DFT results

InAlO3 in R-3c, random alloy by r2SCAN -> mixing energy 103.1 meV/atom, mixing enthalpy interaction parameter 1.031 eV per shared site, mass density 5.96 g/cm³, volume expansion relative to Vegard's rule 0.9 %
Mg2Si0.486Sn0.514 in Fm-3m, random alloy by r2SCAN -> mixing energy 15.6 meV/atom, mixing enthalpy interaction parameter 0.187 eV per shared site, mass density 2.90 g/cm³, volume expansion relative to Vegard's rule 0.2 %